Simulation summary

r²SCAN+U gives PbNi2V2O8 [I4_1cd, no. 110] a cell volume V of 1263 Å³ and a number of atoms in the cell of 104.